First-principles data

With r2SCAN, we obtain for WNi8 (I4/mmm, tetragonal) (under uniaxial strain of +1.2% in the [100] direction) an average volume per atom of 11.0 Å3/atom. Calculations on Li2Ca2Mg2Sn2Te7 (R-3m) with r2SCAN yield an average volume per atom of 29.0 Å3/atom. Calculations on NiCdF6 (R-3, rhombohedral) (under uniaxial strain of +2% in the [0001] direction) with HSE06 yield an average volume per atom of 13.0 Å3/atom. With r2SCAN, we obtain for SrLaMgTaO6 (Pc, monoclinic) an average volume per atom of 12.7 Å3/atom.